Simulation summary

compound, symmetry, system, method, remark, result
Ag2CdSnTe3S, Cm, -, r2SCAN+rVV10 shifted to the HSE06 gap, -, static index of refraction (electronic only) 3.08; electronic part of the relative permittivity (εel) 9.51; index of refraction at 589 nm 3.14; optical birefringence (λ → ∞) 0.160; birefringence (λ = 589 nm) 0.774; photon energy at which the direct absorption coefficient reaches 1 μm⁻¹ 0.71 eV
hafnium titanium chromium nitride HfTi2Cr2N5, R3m, -, GGA-PBEsol, -, density of states within about 0.2 eV of the Fermi energy 0.437 states/eV per atom; spin polarisation near the Fermi level 12.41 %; maximum site-projected spin moment 2.165 Bohr magnetons
aluminum tungsten oxide AlWO4, C2/m, "aluminum 2p core state, reference: aluminium, in space group 225", r²SCAN, -, BE relative to the VBM 73.15 eV; core-level binding energy shift 0.45 eV; initial-state CLS -1.50 eV; final-state part of the XPS binding energy shift 1.95 eV
Sc2CaSnO6, R3, -, r²SCAN, -, volume per atom 12.4 Å^3/atom
LaPdGa2, R-3m, -, r²SCAN, -, La 5d projected DOS at the Fermi level (states/eV per La atom) 0.60; La 4f projected DOS at the Fermi level (states/eV per La atom) 0.082; Pd 4d projected DOS at the Fermi level (states/eV per Pd atom) 0.21; Ga 4s projected DOS at the Fermi level (states/eV per Ga atom) 0.029; Ga 4p projected DOS at the Fermi level (states/eV per Ga atom) 0.41
iridium silicide Ir2Si, Pnma, 300 K, r²SCAN, -, cubic force at classical thermal amplitudes (% of harmonic) 17; four-phonon share of heat-carrying phonon scattering in per cent 6; percentage contribution of tunneling to thermal conductivity 3
Hg3ZnSe4, I-42m, -, r2SCAN+rVV10, -, ε1 at 633 nm 10; imaginary part of the relative permittivity at 633 nm 3.9
tantalum beryllium boride Ta3Be2B4, C2/m, -, r²SCAN, -, volume-normalized absorption cross section of a small nanosphere in water (400–700 nm) 13 μm²/μm³; volume-normalized absorption cross section of a small nanosphere in water (700–1350 nm) 6.8 μm²/μm³
Bi2YS4I, C2/m, -, r²SCAN, doubtful: it relaxed to a cell whose proportions differ from the given one's by over 8%, hole effective mass mh* harmonically averaged over directions 0.561 m_0
Sc6Fe2Al, Immm, -, r²SCAN, -, ρλ along the worst axis 62.3 ×10⁻¹⁶ Ω m²; charge-current spin polarization Pj 10 %
Hf3CTe, Cmcm, -, r²SCAN, -, Hf 5d projected DOS at the Fermi level (states/eV per Hf atom) 0.35; C 2p projected DOS at the Fermi level (states/eV per C atom) 0.065; Te 5s projected DOS at the Fermi level (states/eV per Te atom) 0.013; Te 5p projected DOS at the Fermi level (states/eV per Te atom) 0.049
barium chromium plutonium oxide Ba2CrPuO6, Fm-3m, -, r2SCAN+U, -, site-projected magnetic moment of Cr 2.44 Bohr magnetons; site-projected magnetic moment of Pu -2.64 Bohr magnetons
P63/mmc MoTe2(0001) on Pnma GeS(100), -, -, r2SCAN+rVV10 with HSE06 band edges, -, VBO (film relative to the substrate) 0.00 eV; CBO (film relative to the substrate) -0.48 eV
vacancy-ordered double perovskite cesium tellurium iodide, -, n-type carriers, r2SCAN+SOC, -, S at carrier concentration 1e+18 cm⁻³ and T = 600 K -548 μV K⁻¹; S at carrier concentration 1e+19 cm⁻³ and T = 600 K -351 μV K⁻¹; S at carrier concentration 1e+20 cm⁻³ and T = 600 K -168 μV K⁻¹; S at carrier concentration 1e+21 cm⁻³ and T = 600 K -38 μV K⁻¹
MgZnSe2, P3m1, at 4.5 GPa, r²SCAN, -, volume per atom 22.8 Å^3/atom
Y-In-Sn compound Y5InSn2, I4/mcm, 119Sn Mössbauer parameters, r²SCAN, -, tin isomer shift referenced to SnO2 or CaSnO3 1.82 mm/s; tin quadrupole splitting Δ -0.84 mm/s; Sn-site Vzz 9.43 ×10²¹ V/m²; Sn quadrupolar asymmetry parameter ηQ 0.69
aluminum chromium sulfide AlCrS3, Cmc2_1, 600 K, r2SCAN+rVV10, -, upper cut-off frequency enclosing 50% of the integrated spectral thermal conductivity κ(ω) for 100 nm grains 94 cm⁻¹; upper cut-off frequency enclosing 90% of the integrated spectral thermal conductivity κ(ω) for 100 nm grains 181 cm⁻¹
copper indium bismuth selenide CuIn2BiSe2, I-4m2, -, GGA-PBEsol, -, lowest optical phonon frequency at Γ (imaginary shown as negative) 17.84 cm⁻¹
Sr-Ir-In-Sn compound Sr2Ir2InSn3, Cm, -, r²SCAN, -, density of states at the Fermi level 0.44 per eV per atom
LaBr2Cl, P2_1/m, -, r2SCAN+rVV10 shifted to the HSE06 gap, -, static index of refraction (electronic only) 1.98; electronic part of the relative permittivity (εel) 3.93; index of refraction at 589 nm 2.03; optical birefringence (λ → ∞) 0.057; birefringence (λ = 589 nm) 0.063; constringence 30
strontium ruthenium gold nitride Sr2RuAuN, P4/mmm, -, r²SCAN, -, "ε″ (interband, 0.5 eV) 19; ε″ (interband, 0.75 eV) 25; ε″ (interband, 1 eV) 23; ε″ (interband, 1.25 eV) 19; ε″ (interband, 1.5 eV) 14; ε″ (interband, 2 eV) 9.2"
In2SiF8, C2/m, -, r2SCAN+rVV10, -, "2p-projected electron count per F site in the occupied bands 5.6; fluorine 2p band centre (filled states only, valence band top at zero) -4.35 eV"
La-Rh-Bi compound La6RhBi2, P-62m, -, r2SCAN+rVV10, -, net spin moment 0.18 μB/atom
La4N2Se3, C2/m, -, r2SCAN+rVV10 shifted to the HSE06 gap, -, static index of refraction (electronic only) 2.57; electronic part of the relative permittivity (εel) 6.62; index of refraction at 589 nm 2.80; optical birefringence (λ → ∞) 0.057; birefringence (λ = 589 nm) 0.107; photon energy at which the direct absorption coefficient reaches 1 μm⁻¹ 2.55 eV
NiTeS, P3m1, -, r2SCAN+rVV10, -, reflectance at a wavelength of 450 nm 60 %; reflectance at a wavelength of 550 nm 68 %; reflectance at a wavelength of 633 nm 67 %; reflectance at a wavelength of 650 nm 66 %
strontium calcium zinc antimonide SrCaZnSb2, Cmc2_1, -, r2SCAN+rVV10, -, elastic constant C11 99.1 GPa; elastic constant C12 36.0 GPa; elastic constant C13 25.0 GPa; elastic constant C22 78.8 GPa; elastic constant C23 19.3 GPa; elastic constant C33 57.0 GPa
beta-iron selenide, P4/nmm, -, r2SCAN+rVV10, -, axial thermal expansivity (1/a)(da/dT) at 300 K 11.9 ×10⁻⁶ K⁻¹; coefficient of linear thermal expansion (CLTE) parallel to b at 300 K 11.9 ×10⁻⁶ K⁻¹; linear thermal expansion coefficient along the c axis at 300 K 19.6 ×10⁻⁶ K⁻¹
CsK2Ho(PO4)2, P-3m1, -, r²SCAN, -, nearest-neighbour P–O distance 1.51 angstrom; nearest-neighbour Ho–O distance 2.22 angstrom; nearest-neighbour K–O distance 2.65 angstrom; nearest-neighbour Cs–O distance 3.24 angstrom
yttrium scandate, Ibca, oxygen interstitial, r2SCAN with HSE06 band edges, further charges may be stable, ZPL position for electron capture by a center of charge 0 3.21 eV; lattice relaxation energy for electron capture by the 0 charge state 3.16 eV; average vibrational quantum for electron capture by a centre of charge 0 56 meV; lower-bound estimate of the Huang–Rhys parameter S for electron trapping in charge state 0 56.7; classical electron capture barrier ΔEb (initial charge 0) 0.00 eV
calcium palladium gold arsenide Ca2PdAuAs2, P-6m2, "(10-10) surface plane, terminated by a half layer of PdAs, with 2 Ca beneath", r²SCAN, -, E_vac − EF 4.01 eV
Cr-Co-Ir compound Cr2Co3Ir3, Fmmm, -, PBEsol+DMFT, -, largest long-lived d-shell local moment in the paramagnetic state 1.147 Bohr magnetons; instantaneous d-shell moment (maximum over sites) 2.377 Bohr magnetons; quasiparticle mass enhancement factor m*/mb 1.910
ordered Sn0.25Si0.75, Imm2, uniaxial strain ε = +0.8% along [001], r2SCAN+rVV10, -, strain-induced change in total energy 0.637 meV per atom; longitudinal stress in uniaxial tension (+) or compression (−) 1.099 GPa